Computed values

- AcVO4 (#141): r²SCAN net magnetic moment 0.00 μB/formula unit
- CoAl2 (#225): r²SCAN net magnetic moment 0.00 μB/formula unit
- ScGa35Se36 (#156): HSE06+D3 net magnetic moment 0.00 μB/formula unit
- KLu4Au5 (#123): r2SCAN+rVV10 net magnetic moment 0.00 μB/formula unit
- Mn3Fe3BP2 (#189): r²SCAN net magnetic moment 14.45 μB/formula unit
- Cu6Sn (#166): r²SCAN net magnetic moment 0.00 μB/formula unit
- K2Mn4S5 (#12): r²SCAN net magnetic moment 0.00 μB/formula unit
- LaRhGe2 (Cmcm): r²SCAN net magnetic moment 0.00 μB/formula unit
- trirutile CoSb2O6: RPBE (remark: in its own antiferromagnetic order) net magnetic moment 0.00 μB/formula unit
- Bi3InS6 (#206): r2SCAN+rVV10 net magnetic moment 0.00 μB/formula unit
- CoNiSn (#156): LDA net magnetic moment 0.00 μB/formula unit
- NbCo2 (P63/mmc): GGA-PBE net magnetic moment 1.20 μB/formula unit
- antiperovskite MgCo3C: GGA-PBEsol (remark: other calculations of this phase find no net moment) net magnetic moment 1.01 μB/formula unit
- Cs2TiO3 (#63): r2SCAN+rVV10 net magnetic moment 0.00 μB/formula unit
- Cs2CdBr4 (#139): r²SCAN net magnetic moment 0.00 μB/formula unit
- Ca3MoO5 (#12): HSE net magnetic moment 0.00 μB/formula unit
- MoCo3Si2 (#123): GGA-PBEsol (remark: another spin order may be lower) net magnetic moment 1.39 μB/formula unit
- MgAl2S4 (#20): GGA-PBEsol net magnetic moment 0.00 μB/formula unit
- ScCoC2 (#129): r²SCAN net magnetic moment 0.00 μB/formula unit
- Na4RuO4 (#87): r²SCAN (remark: the magnetic order is undecided) net magnetic moment 0.00 μB/formula unit
- Bi2CuO4 (#130): r²SCAN (remark: not the ground state) net magnetic moment 1.00 μB/formula unit
- RhCu2 (#227): LDA+SOC net magnetic moment 0.49 μB/formula unit
- MgCdSeS (#29): r²SCAN net magnetic moment 0.00 μB/formula unit
- CaNi4Mn3O8 (#166): r²SCAN net magnetic moment 5.00 μB/formula unit